DFT results

| formula | space group | case | method | remark | result |
|---|---|---|---|---|---|
| monoclinic lithium yttrium borate | P2_1/c, no. 14 | - | r2SCAN | - | elastic tensor component C44 50.4 GPa; elastic tensor component C55 33.1 GPa; elastic tensor component C66 50.3 GPa; elastic tensor component C15 14.5 GPa; elastic tensor component C25 -4.3 GPa; elastic tensor component C35 3.4 GPa |
| trigonal Eu2H3Br | P-3m1, no. 164 | - | r2SCAN | - | elastic tensor component C11 84.8 GPa; elastic tensor component C12 27.4 GPa; elastic tensor component C13 19.4 GPa; elastic tensor component C33 74.4 GPa; elastic tensor component C44 27.5 GPa; elastic tensor component C14 11.8 GPa |
| diaspore (aluminum oxyhydroxide) | Pnma, no. 62 | holes in the valence band | HSE06 + spin-orbit coupling | - | thermopower at 900 K for a doping level of 1e+18 cm⁻³ 791 uV/K; thermopower at 900 K for a doping level of 1e+19 cm⁻³ 593 uV/K; thermopower at 900 K for a doping level of 1e+20 cm⁻³ 395 uV/K; thermopower at 900 K for a doping level of 1e+21 cm⁻³ 207 uV/K |
| monoclinic C8H10Cl2MnN4O2 | C2/c, no. 15 | - | r²SCAN+rVV10 | - | B0 17 GPa |
| A-type lanthanum oxide | - | vacancy–N defect pair (V_O–N_O) | r2SCAN | the host may rearrange around N_O(+2); a level of N_O–v_O may be missing | E_bind (> 0 is attractive) for (N_O-V_O)^+4 formed from N_O^+2 + V_O^+2 -0.28 eV |
| monoclinic ZnIrRh6 | C2/m, no. 12 | - | r2SCAN | - | principal component of the electric field gradient at the zinc site -0.83 ×10²¹ V/m²; quadrupole asymmetry parameter for zinc 0.08; magnitude of e²qQ/h at the Zn site 2.43 MHz; highest-frequency Zn NQR line 0.729 MHz |
| orthorhombic CuAuY2 | Amm2, no. 38 | - | r2SCAN | - | theoretical density 7.985 g cm⁻³; average nearest-neighbor distance 2.905 Å; a-axis length 4.547 Å; lattice parameter b 3.751 Å; unit-cell edge length c 10.69 Å; mean distance between the yttrium site and the 7 closest atoms 3.009 Å |
| orthorhombic ordered AlP0.5As0.25Sb0.25 | Amm2, no. 38 | +0.75% biaxial strain in the (001) plane | r2SCAN | - | longest center-to-vertex distance in the As coordination polyhedron 2.494 Å; strain along the (001) plane normal -0.725 % |
| cubic silicon ditelluride | Pa-3, no. 205 | - | HISS | - | V/N 25.1 Å3/atom |
| Co2V2O7 | P21/c | - | r²SCAN+U | - | B0 109 GPa |
| monoclinic barium orthogermanate | P2_1/c, no. 14 | Al replacing Ge | r²SCAN with HSE06 band edges | further charges may be stable | PL band width W(300 K) for electron capture by the 0 state 0.61 eV |
| Fe5ZnAl6 | Cmmm | - | r²SCAN + spin-orbit coupling | - | spin-only saturation magnetization μ₀M_s 0.24 T |